[r2SCAN] ZnGe2F6 [C2/c]: theoretical band gap = 4.53 eV
[HSE06+D3(BJ)] Fe2NiTe2 [No. 72], isolated sheet, layer count 1: theoretical band gap = 0.00 eV
[HSE06] AmCm(PO4)2 [I-4m2]: theoretical band gap = 3.44 eV
[HSE06] Li3TlTiS4 [No. 215]: theoretical band gap = 3.60 eV
[HSE06] Rb2SbF5 [No. 63]: theoretical band gap = 6.09 eV
[HSE06] LiTl2ScCl6 [No. 225]: theoretical band gap = 5.09 eV
[HSEsol] Pt3Au6ZnHg2 [No. 35], ε_biax = +2% in the (100) plane, all other strains zero: theoretical band gap = 0.00 eV
[r²SCAN+U] MgMn6SiO12 [I41/acd]: theoretical band gap = 0.87 eV